Simulation summary

## cubic Co4 Ge3 Si1 V4 [P4̄3m, #215]
PBEsol results
unit cell volume: 159.8 Å³
number of formula units Z: 1

## orthorhombic F3 Li1 Sn1 [Cmc2₁, #36]
HSE06+D3 results
unit cell volume (Z = 4): 263.2 Å³
volume per atom: 13.16 Å³

## half-Heusler TiIrSb
SCAN results
unit cell volume (Z = 4): 225.2 Å³

## triclinic In2 S5 Te1 [P1̄, #2]
r2SCAN+rVV10 results
unit cell volume: 775.4 Å³
number of formula units Z: 4
volume per atom: 24.23 Å³

## tetragonal F6 Mn2 Ni1 [P4₂/mnm, #136]
r2SCAN+U results
unit cell volume: 225.0 Å³
number of atoms in the cell: 18

## monoclinic Au2 Pt1 [C2/m, #12]
CHGNet 0.3.0 (machine-learned potential) results
unit cell volume (Z = 4): 207.2 Å³
volume per atom: 17.27 Å³

## hexagonal Ru1 Ta2 V3 [P6₃/mmc, #194]
r2SCAN+rVV10 results
unit cell volume (12 atoms): 178.8 Å³

## triclinic Bi8 F6 Ti1 [P1, #1]
r2SCAN results
unit cell volume (15 atoms): 392.6 Å³

## rhombohedral S2 Se3 Sn3 Te1 [R3, #146]
PET-OMAD-S (machine-learned potential) results
unit cell volume (hexagonal axes, 27 atoms): 700.1 Å³

## cubic Hg1 Mg3 Te4 [P4̄3m, #215]
PBEsol results
unit cell volume: 269.0 Å³
number of formula units Z: 1
volume per atom: 33.62 Å³

## 6H-zinc sulfide [P6₃mc, #186]
PBEsol+D3 results
unit cell volume (12 atoms): 228.8 Å³

## monoclinic Al1 At5 Y4 [C2/m, #12]
r2SCAN+rVV10 results
unit cell volume: 725.0 Å³
number of formula units Z: 2

## nickeline (nickel arsenide)
r2SCAN results
unit cell volume (Z = 2): 56.28 Å³

## orthorhombic Nd(HSeO₃)(SeO₃)·2H₂O [P2₁2₁2₁, #19]
r2SCAN+rVV10 results
unit cell volume: 750.7 Å³
number of formula units Z: 4

## NiGe [Pmmn]
PET-OMat-S (machine-learned potential) results
unit cell volume (Z = 2): 53.02 Å³

## hexagonal C2 Ga1 Ti4 Zn1 [P6̄m2, #187]
vdW-DF2 results
unit cell volume (8 atoms): 117.6 Å³
volume per atom: 14.70 Å³